Calculated properties

trigonal Si2MoVN4 (P3m1)
functional: TM
cell volume V: 81.45 Å³
number of formula units Z: 1
volume per atom: 10.18 Å³